Computed values

Compound	Space group	Case	Method	Result	expt.
YCo6Sn6	P6/mmm	-	r2SCAN	imaginary part of the interband dielectric function at 0.5 eV 49; imaginary part of the interband dielectric function at 0.75 eV 37; imaginary part of the interband dielectric function at 1 eV 28; imaginary part of the interband dielectric function at 1.25 eV 21; imaginary part of the interband dielectric function at 1.5 eV 20; imaginary part of the interband dielectric function at 2 eV 21	-
TmIrSn	P-62m, No. 189	-	r2SCAN	R at λ = 450 nm 48 %; R at λ = 550 nm 41 %; R at λ = 633 nm 38 %; R at λ = 650 nm 39 %	-
La8Mg2In	C2/m, No. 12	-	r2SCAN	V/N 34.4 Å³ per atom	-
BaZn	Pm-3m, No. 221	-	PBEsol	D(E) averaged from about 0.2 eV below to about 0.2 eV above EF 0.746 states/eV per atom; average vF 6.285 10⁵ m/s	-
ThAu2Al2	P4/nmm, No. 129	-	r2SCAN	bulk modulus B 126 GPa	-
Y6Bi3As2Te	C2/m	-	r2SCAN+rVV10	mean Bader basin volume V_Bader of Y 16.7 Å^3; mean Bader basin volume V_Bader of Bi 42.7 Å^3; mean Bader basin volume V_Bader of As 36.1 Å^3; mean Bader basin volume V_Bader of Te 40.1 Å^3	-
lanthanum trihydride (LaH3)	Fm-3m, No. 225	-	HSE06	calculated minimum direct band gap 0.43 eV; calculated Eg (with SOC) 0.21 eV; calculated smallest same-k valence-to-conduction gap with SOC 0.40 eV	optical gap = 1.87 eV
C13H9ClF5N	Pc, No. 7	-	r2SCAN+rVV10	V/N 10.9 Å³ per atom	-
Hf3CoAl3Ge2	P-62m	-	r2SCAN	DOS at EF 0.37 per eV per atom	-
NaScSi2O6	C2/c	-	r2SCAN	calculated minimum direct band gap 5.81 eV	-
Mg3Ga2O6	R3m, No. 160	-	GAM	calculated minimum direct band gap 2.898 eV	-
Ag5SeO6	C2/m, No. 12	-	r2SCAN	main component Vzz of the EFG tensor at Se -4.65 ×10²¹ V/m²; η of the EFG at Se 0.15	-
magnesium hafnate (MgHfO3)	R3c, No. 161	Mg vacancy (Vac(Mg)) diffusion, ion charge: 2, path: the easiest	r2SCAN on a learned potential's paths	E_mig 2.92 eV	-
MgFe2	P6_3/mmc, No. 194	-	PET-OMat-S (machine-learned potential)	C44 55.08 GPa; isotropic Poisson ratio (VRH) 0.234; polycrystalline longitudinal elastic wave velocity vl 5.624 km/s; polycrystalline shear wave velocity 3.314 km/s; θD^el 455.7 K	-
Mg4PdAu3	R-3m, No. 166	-	r2SCAN	Re εr at 633 nm wavelength -25; imaginary permittivity ε″ at 633 nm 16	-
Li18BeZn5P3(0001) slab	P31m, No. 157	-	PBEsol	surface energy σ 0.65 J m-2	-